Calculated properties

| formula | space group | functional | result |
|---|---|---|---|
| CsBrF2 | R-3m | DFT (r2SCAN) | electron density of states mass 1.4 m_e; effective density of conduction states at 300 K 4.1e+19 per cm³; distance to the next conduction band 2.63 eV; hole mass 7.7 m_e; hole density of states mass 10 m_e; effective density of valence states at 300 K 8.4e+20 per cm³ |
| K4Au3I | R-3m | DFT (r2SCAN) | electron density of states mass 1.1 m_e; effective density of conduction states at 300 K 3e+19 per cm³; distance to the next conduction band 0.90 eV; hole mass 0.37 m_e; hole density of states mass 0.35 m_e; effective density of valence states at 300 K 5.3e+18 per cm³ |
| CH3Cl3Te | P21/c | r2SCAN+rVV10 | electron density of states mass 1.4 m_e; effective density of conduction states at 300 K 4.3e+19 per cm³; distance to the next conduction band 0.10 eV; hole mass 3.2 m_e; hole density of states mass 3.6 m_e; effective density of valence states at 300 K 1.7e+20 per cm³ |
| BaRu(BO3)2 | R-3c | DFT (r2SCAN) | electron density of states mass 7.6 m_e; effective density of conduction states at 300 K 5.2e+20 per cm³; distance to the next conduction band of its spin 0.00 eV; hole mass 2.8 m_e; hole density of states mass 5.7 m_e; effective density of valence states at 300 K 3.4e+20 per cm³ |
| Ca4ZrTi3Si4O20 | P-1 | DFT (r2SCAN) | electron density of states mass 5.0 m_e; effective density of conduction states at 300 K 2.8e+20 per cm³; distance to the next conduction band 0.00 eV; hole mass 4.7 m_e; hole density of states mass 6.0 m_e; effective density of valence states at 300 K 3.7e+20 per cm³ |
| K3SmEr2O6 | C2/m | DFT (r2SCAN) | electron density of states mass 1.4 m_e; effective density of conduction states at 300 K 4.3e+19 per cm³; distance to the next conduction band 0.74 eV |
| Ba4HfS6 | R-3c | r2SCAN+rVV10 | electron density of states mass 5.5 m_e; effective density of conduction states at 300 K 3.2e+20 per cm³; distance to the next conduction band 0.18 eV; hole mass 2.6 m_e; hole density of states mass 4.2 m_e; effective density of valence states at 300 K 2.2e+20 per cm³ |
| cubic perovskite barium plutonate | - | DFT (r2SCAN) | electron density of states mass 5.0 m_e; effective density of conduction states at 300 K 2.8e+20 per cm³; distance to the next conduction band of its spin 0.00 eV; distance to the next valence band of its spin 0.25 eV |
| Ba2GaTaO6 | Fm-3m | DFT (r2SCAN) | electron density of states mass 6.3 m_e; effective density of conduction states at 300 K 3.9e+20 per cm³; distance to the next conduction band 0.00 eV; hole mass 2.0 m_e; hole density of states mass 6.9 m_e; effective density of valence states at 300 K 4.5e+20 per cm³ |
| hematophanite (Pb4Fe3O8Cl) | - | r2SCAN+U | electron density of states mass 2.4 m_e; effective density of conduction states at 300 K 9.5e+19 per cm³; distance to the next conduction band of its spin 0.00 eV; hole mass 1.0 m_e; hole density of states mass 2.4 m_e; effective density of valence states at 300 K 9.4e+19 per cm³ |
| LiFeAlH6 | P63 | DFT (r2SCAN) | electron density of states mass 1.5 m_e; effective density of conduction states at 300 K 4.6e+19 per cm³; distance to the next conduction band 0.90 eV; hole mass 7.3 m_e; hole density of states mass 9.8 m_e; effective density of valence states at 300 K 7.7e+20 per cm³ |
| TlPuF4 | P4/mmm | DFT (r2SCAN) | electron density of states mass 17 m_e; effective density of conduction states at 300 K 1.7e+21 per cm³; distance to the next conduction band of its spin 0.17 eV; hole density of states mass 26 m_e; effective density of valence states at 300 K 3.2e+21 per cm³; distance to the next valence band of its spin 0.03 eV |
| dilead oxycarbonate | P212121 | DFT (r2SCAN) | electron density of states mass 4.0 m_e; effective density of conduction states at 300 K 2e+20 per cm³; distance to the next conduction band 0.00 eV; hole mass 3.9 m_e; hole density of states mass 3.6 m_e; effective density of valence states at 300 K 1.7e+20 per cm³ |
| ZnZr(SO4)3 | R3c | DFT (r2SCAN) | electron density of states mass 8.6 m_e; effective density of conduction states at 300 K 6.3e+20 per cm³; distance to the next conduction band 0.00 eV; hole mass 7.1 m_e; hole density of states mass 11 m_e; effective density of valence states at 300 K 9.4e+20 per cm³ |
| C16H13ClOS | Cc | r2SCAN+rVV10 | electron density of states mass 4.3 m_e; effective density of conduction states at 300 K 2.3e+20 per cm³; distance to the next conduction band 0.30 eV; hole mass 5.8 m_e; hole density of states mass 5.2 m_e; effective density of valence states at 300 K 3e+20 per cm³ |
| C10H8Cl2CuN2 | P-1 | r2SCAN+rVV10 | electron density of states mass 7.4 m_e; effective density of conduction states at 300 K 5.1e+20 per cm³; distance to the next conduction band of its spin 0.00 eV; distance to the conduction bottom of the other spin 0.51 eV; hole mass 4.7 m_e; hole density of states mass 4.0 m_e |